Computed values

With HSE06, we obtain for tetragonal Co3 Sc2 Ta1 in P4/mmm (remark: doubtful: the cell isn't fully relaxed) a conventional cell volume (6 atoms) of 94.50 Å³.
Calculations on hexagonal As1 Ni2 Sb1 in P-6m2 with r²SCAN yield a conventional cell volume of 62.60 Å³ and a number of formula units Z of 1.
Calculations on trigonal Al3 P2 Sb1 in P3m1 with PBEsol yield a conventional cell volume (6 atoms) of 139.0 Å³.
Calculations on orthorhombic Ba1 O8 Se1 V2 in Pnma with revTPSS yield a conventional cell volume (Z = 4) of 688.8 Å³.
With WC, we obtain for hexagonal yttrium disilicide a conventional cell volume (Z = 1) of 56.01 Å³.
With r²SCAN, we obtain for tetragonal Ga2 Ge1 Ta5 in I4/mcm a conventional cell volume of 529.9 Å³ and a number of formula units Z of 4.
With r2SCAN+rVV10, we obtain for C9H14O2 in P21 a conventional cell volume (Z = 2) of 396.0 Å³.
Calculations on hexagonal La1 Mg2 P3 Zn1 in P63/mmc with PBEsol yield a conventional cell volume of 311.1 Å³ and a number of atoms in the cell of 14.
Calculations on cubic K1 O3 U1 in Pm-3m with r²SCAN yield a conventional cell volume of 79.54 Å³, a number of atoms in the cell of 5 and a volume per atom of 15.91 Å³.
Calculations on tetragonal Al2 In3 P5 in I-4m2 with r2SCAN+D4 yield a conventional cell volume of 466.2 Å³, a number of formula units Z of 2 and a volume per atom of 23.31 Å³.
With r2SCAN+rVV10, we obtain for orthorhombic Pa1 Rb3 Se4 in Cmmm a conventional cell volume (16 atoms) of 555.4 Å³.
With r2SCAN+U, we obtain for cubic Cu3 Mg2 Na1 O12 Ru2 in Pn-3 a conventional cell volume (Z = 2) of 402.0 Å³ and a volume per atom of 10.05 Å³.
Calculations on rhombohedral ordered HgS0.6Se0.4 in R3m with PBEsol yield a conventional cell volume (hexagonal axes, 30 atoms) of 806.7 Å³ and a volume per atom of 26.89 Å³.
Calculations on SiS2-type beryllium chloride with PBE+D3 yield a conventional cell volume (12 atoms) of 276.0 Å³.
Calculations on tetragonal Hg3 Mg1 O4 in I4/mmm with PBEsol yield a conventional cell volume of 214.9 Å³ and a number of formula units Z of 2.
With PBEsol, we obtain for monoclinic C3 Ge1 Pb3 Sn1 in Pm a conventional cell volume of 165.7 Å³ and a number of formula units Z of 1.
Calculations on triclinic Cl2 Co1 F4 Sn1 in P-1 with PBEsol yield a conventional cell volume (8 atoms) of 140.8 Å³ and a volume per atom of 17.59 Å³.
With optB88-vdW, we obtain for trigonal S3 Se1 Sn1 Zr1 in P3m1 a conventional cell volume (Z = 1) of 145.2 Å³.
Calculations on rhombohedral Al2 Ga2 In3 P7 in R3m with r²SCAN yield a conventional cell volume (hexagonal axes, Z = 3) of 950.5 Å³.
Calculations on tetragonal Cs1 Sb1 Sc1 Te1 Zr2 in P4mm with r²SCAN yield a conventional cell volume (6 atoms) of 174.9 Å³ and a volume per atom of 29.15 Å³.
Calculations on spinel Tm2CdS4 with RPBE yield a conventional cell volume (Z = 8) of 1445 Å³.
Calculations on Zr5Al3N in P63/mcm with PBEsol yield a conventional cell volume (18 atoms) of 322.0 Å³.
Calculations on RePt3SSe7 in P3m1 with GFN1-xTB (tight binding) yield a conventional cell volume of 218.2 Å³ and a number of formula units Z of 1.
With MACE-MPA-0 (machine-learned potential), we obtain for hexagonal Al3 C6 Nb4 in P63/mmc a conventional cell volume (26 atoms) of 297.4 Å³ and a volume per atom of 11.44 Å³.